{"compound": "WB2", "space_group": "Pmmn", "method": "r2SCAN meta-GGA", "absorption of a small sphere in water (400 to 700 nm) [μm²/μm³]": 12, "absorption of a small sphere in water (700 to 1350 nm) [μm²/μm³]": 5.5}
{"compound": "NiCu3Ga2", "space_group": "C2/m", "method": "r2SCAN meta-GGA", "absorption of a small sphere in water (400 to 700 nm) [μm²/μm³]": 18, "absorption of a small sphere in water (700 to 1350 nm) [μm²/μm³]": 4.5}
{"compound": "Sr2Zn5Sn3", "space_group": "Ibam", "method": "r2SCAN meta-GGA", "absorption of a small sphere in water (400 to 700 nm) [μm²/μm³]": 12, "absorption of a small sphere in water (700 to 1350 nm) [μm²/μm³]": 5.6}
{"compound": "RuIn2", "space_group": "P4/mmm", "method": "r2SCAN meta-GGA", "absorption of a small sphere in water (400 to 700 nm) [μm²/μm³]": 21, "absorption of a small sphere in water (700 to 1350 nm) [μm²/μm³]": 13}
{"compound": "Ni2Pt2Cu", "space_group": "Immm", "method": "r2SCAN meta-GGA", "absorption of a small sphere in water (400 to 700 nm) [μm²/μm³]": 14, "absorption of a small sphere in water (700 to 1350 nm) [μm²/μm³]": 3.1}
{"compound": "La3Cu4Au2", "space_group": "C2/m", "method": "r2SCAN meta-GGA", "absorption of a small sphere in water (400 to 700 nm) [μm²/μm³]": 28, "absorption of a small sphere in water (700 to 1350 nm) [μm²/μm³]": 3.3}
{"compound": "Ta2Rh3Pt3", "space_group": "Pmmm", "method": "r2SCAN meta-GGA", "absorption of a small sphere in water (400 to 700 nm) [μm²/μm³]": 6.1, "absorption of a small sphere in water (700 to 1350 nm) [μm²/μm³]": 3.4}
{"compound": "SrMg2ZnIn", "space_group": "I4mm", "method": "r2SCAN meta-GGA", "absorption of a small sphere in water (400 to 700 nm) [μm²/μm³]": 24, "absorption of a small sphere in water (700 to 1350 nm) [μm²/μm³]": 6.3}
{"compound": "GdPaMn4Si4", "space_group": "P4/mmm", "method": "r2SCAN meta-GGA", "absorption of a small sphere in water (400 to 700 nm) [μm²/μm³]": 14, "absorption of a small sphere in water (700 to 1350 nm) [μm²/μm³]": 5.1}
{"compound": "CaY2O2", "space_group": "I4/mmm", "method": "r²SCAN+rVV10", "absorption of a small sphere in water (400 to 700 nm) [μm²/μm³]": 39, "absorption of a small sphere in water (700 to 1350 nm) [μm²/μm³]": 23}
{"compound": "YRh2Al", "space_group": "Fm-3m", "method": "r2SCAN meta-GGA", "absorption of a small sphere in water (400 to 700 nm) [μm²/μm³]": 20, "absorption of a small sphere in water (700 to 1350 nm) [μm²/μm³]": 4.6}
{"compound": "C14 MgIr2", "method": "r2SCAN meta-GGA", "absorption of a small sphere in water (400 to 700 nm) [μm²/μm³]": 11, "absorption of a small sphere in water (700 to 1350 nm) [μm²/μm³]": 3.3}
{"compound": "Zr6RhSb2", "space_group": "P-62m", "method": "r2SCAN meta-GGA", "absorption of a small sphere in water (400 to 700 nm) [μm²/μm³]": 15, "absorption of a small sphere in water (700 to 1350 nm) [μm²/μm³]": 4.4}
{"compound": "Sr2Al2Ge3", "space_group": "C2/m", "method": "r2SCAN meta-GGA", "absorption of a small sphere in water (400 to 700 nm) [μm²/μm³]": 9.3, "absorption of a small sphere in water (700 to 1350 nm) [μm²/μm³]": 4.4}
{"compound": "Ba4AuSb2", "space_group": "R-3m", "method": "r²SCAN+rVV10", "absorption of a small sphere in water (400 to 700 nm) [μm²/μm³]": 11, "absorption of a small sphere in water (700 to 1350 nm) [μm²/μm³]": 4.3}
{"compound": "BaCaSi4", "space_group": "Pbam", "method": "r2SCAN meta-GGA", "absorption of a small sphere in water (400 to 700 nm) [μm²/μm³]": 19, "absorption of a small sphere in water (700 to 1350 nm) [μm²/μm³]": 8.6}
{"compound": "YZrNi2", "space_group": "P2_1/m", "method": "r2SCAN meta-GGA", "absorption of a small sphere in water (400 to 700 nm) [μm²/μm³]": 15, "absorption of a small sphere in water (700 to 1350 nm) [μm²/μm³]": 5.6}
{"compound": "Pt6Ge2Si", "space_group": "P-62m", "method": "r2SCAN meta-GGA", "absorption of a small sphere in water (400 to 700 nm) [μm²/μm³]": 13, "absorption of a small sphere in water (700 to 1350 nm) [μm²/μm³]": 3.7}
{"compound": "Zr6CoRh", "space_group": "I4/mmm", "method": "r2SCAN meta-GGA", "absorption of a small sphere in water (400 to 700 nm) [μm²/μm³]": 14, "absorption of a small sphere in water (700 to 1350 nm) [μm²/μm³]": 4.2}
{"compound": "Tb2Ni3Si5", "space_group": "Ibam", "method": "r2SCAN meta-GGA", "absorption of a small sphere in water (400 to 700 nm) [μm²/μm³]": 14, "absorption of a small sphere in water (700 to 1350 nm) [μm²/μm³]": 5.8}
{"compound": "HfZr3", "space_group": "P63/mmc", "method": "r2SCAN meta-GGA", "absorption of a small sphere in water (400 to 700 nm) [μm²/μm³]": 11, "absorption of a small sphere in water (700 to 1350 nm) [μm²/μm³]": 3.8}
{"compound": "ScHf3Ir2", "space_group": "Pmc2_1", "method": "r2SCAN meta-GGA", "absorption of a small sphere in water (400 to 700 nm) [μm²/μm³]": 13, "absorption of a small sphere in water (700 to 1350 nm) [μm²/μm³]": 5.8}
{"compound": "Y6ZnSi2", "space_group": "Immm", "method": "r2SCAN meta-GGA", "absorption of a small sphere in water (400 to 700 nm) [μm²/μm³]": 18, "absorption of a small sphere in water (700 to 1350 nm) [μm²/μm³]": 6.1}
{"compound": "Zr3SbS8", "space_group": "R-3m", "method": "r²SCAN+rVV10", "absorption of a small sphere in water (400 to 700 nm) [μm²/μm³]": 9.8, "absorption of a small sphere in water (700 to 1350 nm) [μm²/μm³]": 1.4}